Q: What does r²SCAN give for BeZn2STe2 (P6_3mc)?
A: The cell volume (12 atoms) is 282.5 Å³.

Task: estimate the MACE-MPA-0 (machine-learned potential) result for Pd2NiGe4 (C2/m).
Answer: cell volume 234.0 Å³ and number of atoms in the cell 14

Task: estimate the EAM (force field) result for cobalt metal (Co) (Fm-3m).
Answer: cell volume 45.28 Å³ and number of atoms in the cell 4

Task: estimate the EAM (force field) result for Fe2CoNi (P4/mmm).
Answer: cell volume (Z = 1) 45.48 Å³

Q: What does LDA give for MoNiCuAl (F-43m) (remark: doubtful)?
A: The cell volume is 199.4 Å³, the number of formula units Z is 4 and the volume per atom is 12.47 Å³.

Task: estimate the r²SCAN result for HfZrS3 (C2/m).
Answer: cell volume 402.2 Å³, number of atoms in the cell 20 and volume per atom 20.11 Å³

Task: estimate the PET-MAD-S 1.6 (machine-learned potential) result for NaLi2BrI2 (I4/mmm).
Answer: cell volume (12 atoms) 321.7 Å³

Q: What does r²SCAN give for GaOsO4 (P-42_1m)?
A: The cell volume is 125.2 Å³ and the number of formula units Z is 2.

Q: What does r2SCAN+rVV10 give for Ba7BiTe5 (Cmcm)?
A: The cell volume is 2332 Å³ and the number of atoms in the cell is 52.

Task: estimate the r²SCAN result for Cr8ZnAl3 (P4/mmm).
Answer: cell volume (Z = 1) 161.3 Å³

Q: What does PET-OMat-S+D3(BJ) (machine-learned potential) give for baddeleyite titania?
A: The cell volume is 116.6 Å³, the number of formula units Z is 4 and the volume per atom is 9.715 Å³.

Task: estimate the r²SCAN result for Ti6VZn5 (Cmmm).
Answer: cell volume 370.6 Å³ and number of formula units Z 2